First-principles data

Within r²SCAN, CoAsS (Pmn21) is found to have a magnetic moment of 0.00 μB/formula unit. Within r2SCAN+U, Mo2O3(PO4)2 (P-1) is found to have a total spin moment of 0.00 μB/formula unit. Within LDA (VWN)+U, rhombohedral MnBi$_{2}$Te$_{4}$ (R$\bar{3}$m) (remark: other calculations of this phase find no net moment) is found to have a net moment of 5.00 μB/formula unit. Within r²SCAN, GdVWO6 (P21) is found to have a magnetic moment of 0.00 μB per formula unit.